DFT results

PBEsol predicts that CsKRb2Mg4P4 (I4mm) (+2% biaxial strain in the (100) plane) has an E(ε) − E(0) of 3.802 meV atom⁻¹ and an average in-plane stress (tensile positive) of 1.092 GPa.